Compound; Method; Remark; Static relative permittivity εr
a-Y0.73Si0.15Zr0.12O1.05N0.39; r2SCAN; a learned potential made the glass; 17.962
a-TiO2–BaO–Nb2O5–Ga2O3 (61.9 mol% TiO2, 27.6 mol% BaO, 7.7 mol% Nb2O5, 2.8 mol% Ga2O3); r2SCAN; a learned potential made the glass; 19.578
a-In2O3–SnO2–GeO2 (38.9 mol% In2O3, 50 mol% SnO2, 11.1 mol% GeO2); r2SCAN; a learned potential made the glass; 15.568
amorphous Sn53Si27Ga20 oxide; r2SCAN; a learned potential made the glass; 10.530